DFT results

At the HSEsol level, a 2D sheet of Mo2NbSe6 in Cm, No. 8 (thickness 1 layer) shows a DOS within ~0.2 eV of EF of 0.347 states/eV per atom.
According to PBEsol, TeS in P1 (-3% biaxial strain in the (001) plane, other dimensions held) has a strain energy per atom of 7.734 meV/atom and a direction-averaged in-plane stress σip (positive for tension) of -1.776 GPa.
According to r2SCAN, La2Sn3Zn3 in Pmmm, No. 47 has a principal EFG component Vzz at the La site of 1.80 ×10²¹ V/m², an electric field gradient asymmetry η at the lanthanum nucleus of 0.45, a magnitude of the La quadrupole coupling constant of 8.97 MHz and a highest-frequency La NQR line of 1.88 MHz.
According to PBEsol, InKS2 in I-4m2, No. 119 has an isotropically averaged refractive index n(λ → ∞) of 2.234.
According to r²SCAN+U, Mn3SnO6 in Pc has a principal EFG component Vzz at the Sn site of 5.49 ×10²¹ V/m² and an electric field gradient asymmetry η at the tin nucleus of 0.33.
At the r2SCAN level, AsCaZr in P4/nmm, No. 129 shows a magnitude of the Zr quadrupole coupling constant of 11.0 MHz, a highest-frequency Zr NQR line of 3.30 MHz, a principal EFG component Vzz at the As site of 0.36 ×10²¹ V/m², an electric field gradient asymmetry η at the arsenic nucleus of 0.00, a magnitude of the As quadrupole coupling constant of 2.69 MHz and a highest-frequency As NQR line of 1.35 MHz.
At the SOGGA level, Ag2Cr in Cmcm, No. 63 (remark: not the ground state) shows a calculated E_gap of 0.0 eV.
At the r2SCAN level, LaMnOSb in P4/nmm, No. 129 (temperature: 300 K) shows a median group velocity vg of the heat carriers in the direction of maximum thermal conductivity of 1.5 km s⁻¹ and a κ-weighted median phonon lifetime for transport along the most conductive direction of 13 ps.
According to r²SCAN+rVV10, glassy SiAlOx (Si:Al = 73:27) (remark: a learned potential made the glass; this method failed its lab check; its conductivities tend to be low) has a 100 K thermal conductivity by the Allen-Feldman (AF) method of 0.458 W m-1 K-1, a 150 K thermal conductivity by the Allen-Feldman (AF) method of 0.648 W m-1 K-1, a 200 K thermal conductivity by the Allen-Feldman (AF) method of 0.783 W m-1 K-1, a 250 K thermal conductivity by the Allen-Feldman (AF) method of 0.881 W m-1 K-1, a 400 K thermal conductivity by the Allen-Feldman (AF) method of 1.06 W m-1 K-1 and a 500 K thermal conductivity by the Allen-Feldman (AF) method of 1.12 W m-1 K-1.
According to r²SCAN+rVV10, Mo3Se4S2 in P3m1 has an electron eff. mass (ab plane) of 0.41 mₑ.
At the r2SCAN level, ErGeRu in Pnma, No. 62 shows a ΔEf of -0.8 eV/atom.
At the r²SCAN+rVV10 level, C14H12CuN4O4 in C2/c, No. 15 shows a C46 of 0.6 GPa.
According to r²SCAN+rVV10, a P6_3/mmc ZrNi3(10-10)/Fm-3m GeTe(100) junction (remark: this method failed a lab check: work of separation) has a separation work of 2.42 J/m2.
According to r2SCAN, Al4LaNiPt2 in R-3m, No. 166 has a minimum Ni–Al interatomic distance of 2.45 Å, a minimum Pt–Al interatomic distance of 2.53 Å and a minimum La–Al interatomic distance of 3.21 Å.
At the r2SCAN level, GaPd6Sb in P4/mmm, No. 123 shows a Pd 4d projected DOS at the Fermi level (states/eV per Pd atom) of 0.30, a Ga 4s projected DOS at the Fermi level (states/eV per Ga atom) of 0.077, a Ga 4p projected DOS at the Fermi level (states/eV per Ga atom) of 0.038, a Sb 5s projected DOS at the Fermi level (states/eV per Sb atom) of 0.003 and a Sb 5p projected DOS at the Fermi level (states/eV per Sb atom) of 0.080.
According to PBEsol, KMo4O6 in P4/mbm, No. 127 has a bulk modulus K of 162 GPa.
According to r2SCAN, AlRh2Zn in P4/mmm, No. 123 has a principal EFG component Vzz at the Rh site of 0.39 ×10²¹ V/m², an electric field gradient asymmetry η at the rhodium nucleus of 0.00, a principal EFG component Vzz at the Zn site of 0.22 ×10²¹ V/m², an electric field gradient asymmetry η at the zinc nucleus of 0.00, a magnitude of the Zn quadrupole coupling constant of 0.635 MHz and a highest-frequency Zn NQR line of 0.191 MHz.
At the r2SCAN level, CrMnRh2 in P4/mmm shows a saturation magnetisation μ_0M_s of 0.15 T and a spin polarization at the Fermi level of -6 %.
At the r2SCAN level, Cu3Se3TaTe in R3m, No. 160 shows a harmonic mean of the directional hole effective masses of 0.546 mₑ and a maximum zone-centre vibrational frequency of the computational cell of 277.7 cm⁻¹.
According to r²SCAN+rVV10, GeS2 in P42/nmc (no spin) has a density of 3.41 g/cm3 and an atomization energy per atom of 3.78 eV/atom. In experiments on GeS2 (orthorhombic, Fdd2), the density is 2.94 g/cm³ (287 K). In experiments on GeS2 (phase not stated), the cohesive energy is 3.63 eV per atom (heats of formation).
According to HSE06, BaNNi in P4_2/mmc, No. 131 has a magnitude of the largest Ni magnetic moment within atomic spheres of 0.81 Bohr magnetons and a magnitude of the largest N magnetic moment within atomic spheres of 0.29 Bohr magnetons.
According to r2SCAN, Mg2Ni2In in C2/c has an unscreened plasma energy of the conduction electrons of 3.83 eV, a minimum principal-axis bare plasma energy ħω_p,min of 3.05 eV, a ħω of the lowest plasmon of 12.58 eV, a localized surface plasmon resonance quality factor −ε1/ε2 at 633 nm of 0.30, a solar absorptance αs (opaque) of 36 % and a T_vis of a 10 nm film of 25 %.
According to r²SCAN+rVV10, a (010)-oriented In4Se3 surface in Pnnm, No. 58 (InSe-terminated, with In and Se beneath) has a surface energy of 0.4 J/m2.
At the r2SCAN level, C3CuTi4 in P6_3/mmc, No. 194 shows a ΔEf of -0.7 eV/atom.
According to r2SCAN, YbAsO4 in I41/amd (at 600 K) has a 50% thermal conductivity accumulation frequency at 100 nm grain size of 74 cm⁻¹ and a 90% thermal conductivity accumulation frequency at 100 nm grain size of 257 cm⁻¹.
At the r2SCAN level, CsH3P2O6 in P-1 (at 300 K) shows an intragrain lattice thermal conductivity along a for a grain size of 100 nm of 1.0 W m-1 K-1, a single-grain lattice thermal conductivity κl (b axis, 100 nm grain) of 1.3 W m-1 K-1 and a lattice contribution to the thermal conductivity along c within one grain of size 100 nm of 0.64 W m-1 K-1.
At the r²SCAN with HSE06 band edges level, In_Cd in Cd2OSe in I-42d, No. 122 (at the defect's most favorable μ limit) (remark: further charges may be stable) shows a defect formation energy E^f for a mid-gap Fermi level of -0.38 eV.
According to r2SCAN, Al3La4Zn in R-3m, No. 166 has a width of the hyperbolic region of 0.00 eV and a mean imaginary dielectric constant ε₂ due to interband transitions at wavelengths of 800 to 2500 nm of 30.
At the r²SCAN and HSE06 level, GeMnN2 in Pna2_1, No. 33 shows a maximum longitudinal piezoelectric coefficient e33* of 0.60 C/m², a highest longitudinal piezoelectric charge constant d of 3.4 pC/N, a maximum shear piezoelectric coefficient d of 5.0 pC/N, an absolute value of the hydrostatic piezoelectric charge coefficient of 0.6 pC/N, a maximum g33 over all directions of 34.2 mV m/N and a max. coupling kt² of 1.2 %.
According to r²SCAN+U, CaO5PTi in C2/c, No. 15 has a mh* (8° from a*) of 4.5 mₑ.
According to r2SCAN, ordered IrGa0.5Al0.5 in P4/mmm, No. 123 has a C11 of 337 GPa, a C12 of 210 GPa, a C13 of 205 GPa, a C33 of 337 GPa, a C44 of 109 GPa and a C66 of 113 GPa.
According to r2SCAN, Au5Cu2Zn2 in C2/m, No. 12 has a minimum Au–Zn interatomic distance of 2.59 Å and a minimum Cu–Au interatomic distance of 2.61 Å.